{"formula": "CaMn₂AsN", "sg": "Cmcm, #63", "xc": "DFT (r2SCAN)", "electron effective mass m* [m_e]": 1.00}
{"formula": "Tb(101̄0) (P6₃/mmc) on a NaTmS₂(101̄4) (R3̄m) substrate", "xc": "r2SCAN+rVV10", "remark": "this method failed a lab check: work of separation", "work of separation per unit area [J/m²]": 1.01}
{"formula": "Li₇Si₂B₁₈", "sg": "Amm2, #38", "xc": "time-dependent r2SCAN", "main EELS peak energy (TDDFT) [eV]": 20.1}
{"formula": "C20H22O6", "sg": "C2", "xc": "r2SCAN+rVV10", "E_f [eV per atom]": -0.3}